When a random solid solution of Bi<sub>2</sub>S<sub>2.25</sub>Se<sub>0.75</sub> (space group Pnma) is calculated with HSE06, the energy gap E<sub>g</sub> from the VBM to the CB valley at k ≈ (0, 0.26, 0) is 2.01 eV, the energy gap E<sub>g</sub> from the VBM to the CB valley at k ≈ (0, 0.14, 0) is 2.02 eV and the energy gap E<sub>g</sub> from the VBM to the CB valley at k ≈ (0.31, 0.31, 0) is 2.03 eV. When a random alloy of Hf0.743Zr0.257S2 (space group P-3m1) is calculated with HSE06, the M-point conduction band edge relative to the VBM is 1.92 eV and the energy gap E<sub>g</sub> from the VBM to the CB valley at k ≈ (0, 0.29, 0.26) is 2.14 eV. We ran HSE06 on a random solid solution of SrW<sub>0.25</sub>Cr<sub>0.75</sub>O<sub>4</sub> (space group I4<sub>1</sub>/a) and found that its energy gap E<sub>g</sub> from the VBM to the CB valley at k ≈ (0.36, 0.54, 0) is 4.26 eV. We ran HSE06 on a random solid solution of Bi<sub>2</sub>S<sub>1.5</sub>Se<sub>1.5</sub> (space group Pnma) and found that its energy gap E<sub>g</sub> from the VBM to the CB valley at k ≈ (0, 0.14, 0) is 1.86 eV, its energy gap E<sub>g</sub> from the VBM to the CB valley at k ≈ (0, 0.26, 0) is 1.88 eV and its energy gap E<sub>g</sub> from the VBM to the CB valley at k ≈ (0.31, 0.31, 0) is 1.88 eV.